CuIn2Te4 in C2/m, no. 12 by r²SCAN+rVV10 => bulk modulus 30 GPa
Rb2RuBr2F4 in P-1, no. 2 by HSE06 hybrid DFT => calculated least direct gap 2.13 eV
Fe21Al8O40 in P1, no. 1 by r²SCAN+U => shear modulus 76 GPa, Young's modulus 200 GPa
NaBa3BiO6 in R-3c by HSE06 hybrid DFT => calculated least direct gap 3.69 eV, calculated band gap with spin-orbit coupling 3.54 eV, calculated least direct gap with spin-orbit coupling 3.70 eV
Sc5RuRh4 in P4/mmm by r2SCAN meta-GGA => states at the Fermi level 0.27 per eV per atom
Re2O5(SO4)2 in Pba2, no. 32 by r²SCAN+rVV10 and r²SCAN => largest longitudinal e 0.22 C/m², largest longitudinal d 10.6 pC/N, largest shear d 9.9 pC/N, size of hydrostatic d 6.9 pC/N, largest longitudinal g 303 mV m/N, largest thickness coupling k2 5.6 %
PdPtGa2 in P21, no. 4 by r2SCAN meta-GGA => bulk modulus 167 GPa
TiP2O6F2 in P-3m1, no. 164 by r²SCAN+rVV10 => percent change of axes for 1 percent of volume (a) 0.02, percent change of axes for 1 percent of volume (c) 0.96
Bi2Cu2InO4Te2 in I4/mmm, no. 139 by r²SCAN+rVV10 => absorption of a small sphere in water (400 to 700 nm) 5.1 μm²/μm³, absorption of a small sphere in water (700 to 1350 nm) 11 μm²/μm³
TiSi2O6 in P-31m, no. 162 by PBEsol+DMFT => largest lasting moment of a d shell in the paramagnet 0.000 μB, largest instantaneous moment of a d shell 1.121 μB
La2AgMg in Amm2, no. 38, in the Sr2AgMg lattice by HSE06 hybrid DFT => lowest optical phonon at the zone centre (negative if imaginary) 42.19 cm⁻¹
RbBeCl3 in Cmc21, no. 36 by GGA-PBEsol => static dielectric constant 5.7
TiPd5Au4 in C2/m by r2SCAN meta-GGA => formation energy -0.30 eV per atom
orthorhombic perovskite BaZrS3, vanadium-on-Zr substitution by HSE06 hybrid DFT => transition level above valence band (+1/0) 0.43 eV, transition level below conduction band (+1/0) 1.38 eV, transition level above valence band (0/-1) 0.64 eV, transition level below conduction band (0/-1) 1.17 eV, transition level above valence band (-1/-2) 1.50 eV, transition level below conduction band (-1/-2) 0.31 eV
YNiB4 in Cmmm, no. 65 by r2SCAN meta-GGA => resistivity times mean free path along worst axis 21.5 ×10⁻¹⁶ Ω m²
lepidocrocite (FeO(OH)) in Cmc21, no. 36, (010) slab by r²SCAN+U => surface energy 0.34 J/m²; vs experiment: FeO(OH) (lepidocrocite (γ), Cmcm): mean surface energy = 0.62 J/m² (surface enthalpy, unhydrated surface)
Ra2AgScO4 in P4/mmm, no. 123 by r2SCAN meta-GGA => electron effective mass 1.70 electron masses
Tl2CdBr4 in Pbam, no. 55 by r²SCAN+rVV10 => field gradient Vzz (Tl) -6.20 ×10²¹ V/m², field gradient's asymmetry (Tl) 0.38, field gradient Vzz (Cd) -4.65 ×10²¹ V/m², field gradient's asymmetry (Cd) 0.63
SrV2O6 in C2/m, no. 12, point defect Cl_O, Wyckoff position 4i (0.32, 0, 0.85), at the chemical potential limit that most favours the defect by r²SCAN with HSE06 band edges (remark: further charges may be stable; The perfect crystal gains by a distortion that a defect or a carrier set off in another calculation, so it is probably unstable at 0 K, and these numbers are for the undistorted form) => formation energy with Fermi level at valence band top (charge +1) -1.68 eV, formation energy with Fermi level at valence band top (charge 0) 0.84 eV
Hf4As3P in P-3m1, no. 164 by r2SCAN meta-GGA => plasma frequency 3.04 eV, rms Fermi velocity 5.16 ×10⁵ m/s, resistivity times mean free path 30.1 ×10⁻¹⁶ Ω m², lowest plasma frequency 2.29 eV, highest plasma frequency 3.35 eV, resistivity times mean free path along best axis 25.1 ×10⁻¹⁶ Ω m²
Ta3FePd in Cmme, no. 67 by MACE-MPA-0 (machine-learned potential) => shear modulus (Hill average) 63.73 GPa, Young's modulus (Hill average) 173.4 GPa, Poisson's ratio (Hill average) 0.360, longitudinal speed of sound in a polycrystal 4.491 km/s, transverse speed of sound in a polycrystal 2.100 km/s, elastic Debye temperature 278.2 K
LaPtSi2 in Cmcm, no. 63 by PBEsol + SOC => root mean square Fermi speed 0.59 ×10⁶ m/s, coupling weighted logarithmic mean phonon energy 19 meV, coupling weighted root mean square phonon energy 24 meV, lambda times mean square phonon energy 220 meV², phonon energy below which half of lambda lies 20 meV, highest phonon energy 47 meV
NaAcTiO4 in P4/nmm, no. 129 by r2SCAN meta-GGA => electron density of states mass 2.5 m_e, effective density of conduction states at 300 K 9.7e+19 per cm³, distance to the next conduction band 0.00 eV, hole mass 2.4 m_e, hole density of states mass 7.6 m_e, effective density of valence states at 300 K 5.3e+20 per cm³
BiS2 in C2/m, no. 12, point defect Br_S, Wyckoff site 4i, x = 0.16, y = 0, z = 0.84 by r²SCAN+rVV10 with HSE06 band edges => emission width at 300 K (hole capture at charge -1) 0.38 eV
Ti6As2O in C2/m, no. 12 by r2SCAN meta-GGA => shear modulus 80.1 GPa, Young's modulus 206 GPa, Poisson ratio 0.28, density 5.73 g/cm³, hydrostatic bulk modulus 158 GPa, universal anisotropy index 0.16
PdPtS4 in C2/m, no. 12 by r²SCAN+rVV10 => bulk over shear modulus 1.96, longitudinal sound speed 3.56 km/s, transverse sound speed 1.96 km/s, mean sound speed 2.19 km/s, Debye temperature 241 K, minimum lattice thermal conductivity 0.57 W/(m K)
C2P4O4S4F4 in P2/c, no. 13 by r²SCAN+rVV10 => electrons per atom (filled shells, C 2p) 2.1, band centre from the valence band top (filled shells, C 2p) -7.35 eV, electrons per atom (filled shells, P 3p) 1.7, band centre from the valence band top (filled shells, P 3p) -6.30 eV, electrons per atom (filled shells, O 2p) 4.7, band centre from the valence band top (filled shells, O 2p) -5.84 eV
La5Ti2O12 in C2/m, no. 12 by r2SCAN meta-GGA => shear modulus 51.0 GPa, Young's modulus 136 GPa, Poisson ratio 0.33, density 5.66 g/cm³, hydrostatic bulk modulus 135 GPa, universal anisotropy index 0.16
alpha-quartz-type GaAsO4 in P3121, no. 152, temperature: 600 K by r2SCAN meta-GGA => lattice thermal conductivity (a) 1.6 W/(m K), lattice thermal conductivity (b) 1.6 W/(m K), lattice thermal conductivity (c) 2.8 W/(m K)
double perovskite Ba2CaIrO6 by r2SCAN meta-GGA => elastic constant (C11) 245 GPa, elastic constant (C12) 60.2 GPa, elastic constant (C44) 54.2 GPa
Li2SiF6 in P321, electrons by HSE06 + SOC => Seebeck coefficient at 300 K (doping 1e+18 per cm³) -439 μV/K, Seebeck coefficient at 300 K (doping 1e+19 per cm³) -246 μV/K, Seebeck coefficient at 300 K (doping 1e+20 per cm³) -87 μV/K
AgC2N3 (011) in Pnma, no. 62, outermost layer CN2, subsurface AgC, from the bulk band edges by r²SCAN+rVV10 => surface electron affinity 2.58 eV